formula & space group & functional & result \\
\hline
SrRuCoAs2 & I-4m2 & BLYP & cell volume V (10 atoms) 206.8 Å³ \\
MoAlB4 & P6/mmm & MS-PBEl & unit cell volume 52.16 Å³; number of formula units Z 1 \\
NaLi3Ru4O8 & C2/m & DFT-PBEsol & volume of the unit cell 283.2 Å³; number of formula units Z 2 \\
H2HgGeO4 & Pmc2_1 & DFT-r2SCAN & conventional cell volume (Z = 2) 157.0 Å³; volume per atom 9.810 Å³ \\
PdPt2Co3O6 & C2/m & DFT-PBEsol & cell volume 242.0 Å³; number of atoms in the cell 24 \\
FrTlSnBr6 & F-43m & HSEsol & cell volume 1216 Å³; number of formula units Z 4 \\
Mg2HfO4 & C2/m & DFT-r2SCAN & unit cell volume 178.5 Å³; number of atoms in the cell 14 \\
MgTiN2 & R-3m & DFT-HSE06 & unit-cell volume (hexagonal axes, Z = 3) 116.2 Å³ \\